Computed values

According to r2SCAN, Ca$_{2}$Rh$_{4}$GaGe$_{3}$ in P$\bar{4}$m2 has a conventional cell volume of 177.9 Å³, a number of formula units Z of 1 and a volume per atom of 17.79 Å³.
At the SevenNet-l3i5 (machine-learned potential) level, Zn2HfZrO6 in Fm-3m shows a conventional cell volume of 554.6 Å³ and a number of atoms in the cell of 40.
According to r2SCAN, CdSnGeAsP in P1 has a conventional cell volume (Z = 1) of 120.7 Å³.
According to PBEsol, Sc2ZrPdPt2 in C2/c has a conventional cell volume (Z = 4) of 440.0 Å³.
At the SevenNet-l3i5 (machine-learned potential) level, hexagonal perovskite CsMgCl$_{3}$ shows a conventional cell volume (10 atoms) of 300.0 Å³.
According to vdW-DF-cx, SrCaS$_{2}$ in R$\bar{3}$m has a conventional cell volume (hexagonal axes) of 298.4 Å³, a number of formula units Z of 3 and a volume per atom of 24.86 Å³.
At the r²SCAN+rVV10 level, ordered Cs$_{0.2}$Li$_{0.8}$Cl in I$\bar{4}$ shows a conventional cell volume (20 atoms) of 473.4 Å³.
At the r²SCAN+rVV10 level, Si3As2S3 in P1 shows a conventional cell volume of 1506 Å³ and a number of formula units Z of 8.